{"compound": "HfCuAl", "space_group": "Amm2", "method": "DFT-r2SCAN", "cell volume V (Z = 8) [Å³]": 379.9, "volume per atom [Å³]": 15.83}
{"compound": "Cs2SrCdAs2", "space_group": "P-4m2", "method": "B3LYP", "unit cell volume [Å³]": 230.3, "number of formula units Z": 1}
{"compound": "AlAu", "space_group": "#63", "method": "DFT-r2SCAN", "unit cell volume [Å³]": 134.7, "number of formula units Z": 4, "volume per atom [Å³]": 16.83}
{"compound": "MgNb2O6", "space_group": "Pbcn", "method": "r2SCAN+rVV10", "unit cell volume [Å³]": 404.6, "number of atoms in the cell": 36, "volume per atom [Å³]": 11.24}
{"compound": "MgO4Ta", "space_group": "#2", "method": "r2SCAN+rVV10", "conventional cell volume (12 atoms) [Å³]": 141.0, "volume per atom [Å³]": 11.75}
{"compound": "C6H11Cl3O2", "space_group": "#14", "method": "DFT (LDA)", "conventional cell volume [Å³]": 799.2, "number of formula units Z": 4, "volume per atom [Å³]": 9.082}
{"compound": "Cd3GaSbTe3", "space_group": "#160", "method": "r2SCAN+rVV10", "unit cell volume (hexagonal axes) [Å³]": 794.9, "number of atoms in the cell": 24, "volume per atom [Å³]": 33.12}
{"compound": "CsF5RbSb", "space_group": "#63", "method": "DFT-r2SCAN", "cell volume V [Å³]": 651.5, "number of atoms in the cell": 32}
{"compound": "CuInSe3Zr", "space_group": "#11", "method": "r2SCAN0", "unit cell volume (12 atoms) [Å³]": 296.0}
{"compound": "BaIn3Mg", "space_group": "#119", "method": "AM05", "volume of the unit cell [Å³]": 287.3, "number of atoms in the cell": 10, "volume per atom [Å³]": 28.73}
{"compound": "Nb4SnSe8", "space_group": "F-43m", "method": "DFT-PBEsol", "volume of the conventional unit cell (52 atoms) [Å³]": 1168}
{"compound": "Al5CoMoTi", "space_group": "#123", "method": "DFT-PBE", "unit cell volume (Z = 1) [Å³]": 117.5}